Simulation summary

With r²SCAN, we obtain for LaY2Al9 in R-3m a unit-cell volume (hexagonal axes, Z = 3) of 718.2 Å³.
With rev-vdW-DF2, we obtain for monoclinic RuO4 in C2/c a unit cell volume (20 atoms) of 306.1 Å³.